{"formula": "Ba3SrRhO6 (barium strontium rhodium oxide)", "sg": "#167", "xc": "r2SCAN", "constant-volume heat capacity at 50 K [J/(mol K)]": 57, "constant-volume heat capacity at 100 K [J/(mol K)]": 125, "constant-volume heat capacity at 200 K [J/(mol K)]": 205, "constant-volume heat capacity at 298 K [J/(mol K)]": 238, "constant-volume heat capacity at 600 K [J/(mol K)]": 264, "constant-volume heat capacity at 1000 K [J/(mol K)]": 271}
{"formula": "BaAlSi4O3N5", "sg": "#36", "xc": "r2SCAN", "constant-volume heat capacity at 50 K [J/(mol K)]": 29, "constant-volume heat capacity at 100 K [J/(mol K)]": 73, "constant-volume heat capacity at 200 K [J/(mol K)]": 151, "constant-volume heat capacity at 298 K [J/(mol K)]": 210, "constant-volume heat capacity at 600 K [J/(mol K)]": 295, "constant-volume heat capacity at 1000 K [J/(mol K)]": 328}
{"formula": "K2CuVS4", "sg": "Fddd", "xc": "r2SCAN+rVV10", "constant-volume heat capacity at 50 K [J/(mol K)]": 60.8, "constant-volume heat capacity at 100 K [J/(mol K)]": 115.2, "constant-volume heat capacity at 200 K [J/(mol K)]": 162.4, "constant-volume heat capacity at 298 K [J/(mol K)]": 180.0, "constant-volume heat capacity at 600 K [J/(mol K)]": 194.4, "constant-volume heat capacity at 1000 K [J/(mol K)]": 197.6}
{"formula": "SrAg2TiF8", "sg": "P2/m", "xc": "r2SCAN", "constant-volume heat capacity at 50 K [J/(mol K)]": 84, "constant-volume heat capacity at 100 K [J/(mol K)]": 157, "constant-volume heat capacity at 200 K [J/(mol K)]": 232, "constant-volume heat capacity at 298 K [J/(mol K)]": 262, "constant-volume heat capacity at 600 K [J/(mol K)]": 288, "constant-volume heat capacity at 1000 K [J/(mol K)]": 295}
{"formula": "BaBi2Mo4O16 (barium bismuth molybdenum oxide)", "sg": "#15", "xc": "r2SCAN", "constant-volume heat capacity at 50 K [J/(mol K)]": 117, "constant-volume heat capacity at 100 K [J/(mol K)]": 235, "constant-volume heat capacity at 200 K [J/(mol K)]": 368, "constant-volume heat capacity at 298 K [J/(mol K)]": 439, "constant-volume heat capacity at 600 K [J/(mol K)]": 527, "constant-volume heat capacity at 1000 K [J/(mol K)]": 554}
{"formula": "Sn2SiS4", "sg": "#14", "xc": "r2SCAN+rVV10", "constant-volume heat capacity at 50 K [J/(mol K)]": 54.6, "constant-volume heat capacity at 100 K [J/(mol K)]": 98.0, "constant-volume heat capacity at 200 K [J/(mol K)]": 139.3, "constant-volume heat capacity at 298 K [J/(mol K)]": 155.4, "constant-volume heat capacity at 600 K [J/(mol K)]": 169.4, "constant-volume heat capacity at 1000 K [J/(mol K)]": 172.9}
{"formula": "Sr2SnN2 (strontium tin nitride)", "sg": "#64", "xc": "r2SCAN", "constant-volume heat capacity at 50 K [J/(mol K)]": 31.0, "constant-volume heat capacity at 100 K [J/(mol K)]": 65.5, "constant-volume heat capacity at 200 K [J/(mol K)]": 97.5, "constant-volume heat capacity at 298 K [J/(mol K)]": 110.0, "constant-volume heat capacity at 600 K [J/(mol K)]": 120.5, "constant-volume heat capacity at 1000 K [J/(mol K)]": 123.0}
{"formula": "LiFeAs (lithium iron arsenide)", "sg": "#129", "xc": "r2SCAN", "constant-volume heat capacity at 50 K [J/(mol K)]": 13.5, "constant-volume heat capacity at 100 K [J/(mol K)]": 38.4, "constant-volume heat capacity at 200 K [J/(mol K)]": 61.2, "constant-volume heat capacity at 298 K [J/(mol K)]": 68.1, "constant-volume heat capacity at 600 K [J/(mol K)]": 73.2, "constant-volume heat capacity at 1000 K [J/(mol K)]": 74.1}
{"formula": "FeCo6Ga5", "sg": "Cmmm", "xc": "r2SCAN", "constant-volume heat capacity at 50 K [J/(mol K)]": 47, "constant-volume heat capacity at 100 K [J/(mol K)]": 160, "constant-volume heat capacity at 200 K [J/(mol K)]": 251, "constant-volume heat capacity at 298 K [J/(mol K)]": 276, "constant-volume heat capacity at 600 K [J/(mol K)]": 293, "constant-volume heat capacity at 1000 K [J/(mol K)]": 298}
{"formula": "Sr3Al2P4 (strontium aluminum phosphide)", "sg": "#58", "xc": "r2SCAN+rVV10", "constant-volume heat capacity at 50 K [J/(mol K)]": 47.7, "constant-volume heat capacity at 100 K [J/(mol K)]": 116.1, "constant-volume heat capacity at 200 K [J/(mol K)]": 180.9, "constant-volume heat capacity at 298 K [J/(mol K)]": 202.5, "constant-volume heat capacity at 600 K [J/(mol K)]": 218.7, "constant-volume heat capacity at 1000 K [J/(mol K)]": 222.3}
{"formula": "CsAuSe3 (cesium gold selenide)", "sg": "#15", "xc": "r2SCAN+rVV10", "constant-volume heat capacity at 50 K [J/(mol K)]": 70.5, "constant-volume heat capacity at 100 K [J/(mol K)]": 99.5, "constant-volume heat capacity at 200 K [J/(mol K)]": 116.5, "constant-volume heat capacity at 298 K [J/(mol K)]": 121.0, "constant-volume heat capacity at 600 K [J/(mol K)]": 123.5, "constant-volume heat capacity at 1000 K [J/(mol K)]": 124.5}
{"formula": "Sr3Bi2Se6 (strontium bismuth selenide)", "sg": "#166", "xc": "r2SCAN+rVV10", "constant-volume heat capacity at 50 K [J/(mol K)]": 129, "constant-volume heat capacity at 100 K [J/(mol K)]": 218, "constant-volume heat capacity at 200 K [J/(mol K)]": 258, "constant-volume heat capacity at 298 K [J/(mol K)]": 267, "constant-volume heat capacity at 600 K [J/(mol K)]": 273, "constant-volume heat capacity at 1000 K [J/(mol K)]": 274}
{"formula": "Bi6SeO12", "sg": "#148", "xc": "r2SCAN", "constant-volume heat capacity at 50 K [J/(mol K)]": 106, "constant-volume heat capacity at 100 K [J/(mol K)]": 209, "constant-volume heat capacity at 200 K [J/(mol K)]": 336, "constant-volume heat capacity at 298 K [J/(mol K)]": 395, "constant-volume heat capacity at 600 K [J/(mol K)]": 450, "constant-volume heat capacity at 1000 K [J/(mol K)]": 466}
{"formula": "NH4Be2(BO3)F2", "sg": "#146", "xc": "r2SCAN+rVV10", "constant-volume heat capacity at 50 K [J/(mol K)]": 21, "constant-volume heat capacity at 100 K [J/(mol K)]": 60, "constant-volume heat capacity at 200 K [J/(mol K)]": 120, "constant-volume heat capacity at 298 K [J/(mol K)]": 160, "constant-volume heat capacity at 600 K [J/(mol K)]": 228, "constant-volume heat capacity at 1000 K [J/(mol K)]": 268}
{"formula": "MgFeTi4O10 (magnesium iron titanium oxide)", "sg": "#38", "xc": "r2SCAN+U", "constant-volume heat capacity at 50 K [J/(mol K)]": 26, "constant-volume heat capacity at 100 K [J/(mol K)]": 101, "constant-volume heat capacity at 200 K [J/(mol K)]": 227, "constant-volume heat capacity at 298 K [J/(mol K)]": 296, "constant-volume heat capacity at 600 K [J/(mol K)]": 366, "constant-volume heat capacity at 1000 K [J/(mol K)]": 387}
{"formula": "Ca2Ti3O8 (calcium titanium oxide)", "sg": "#12", "xc": "r2SCAN", "constant-volume heat capacity at 50 K [J/(mol K)]": 27, "constant-volume heat capacity at 100 K [J/(mol K)]": 87, "constant-volume heat capacity at 200 K [J/(mol K)]": 188, "constant-volume heat capacity at 298 K [J/(mol K)]": 244, "constant-volume heat capacity at 600 K [J/(mol K)]": 300, "constant-volume heat capacity at 1000 K [J/(mol K)]": 315}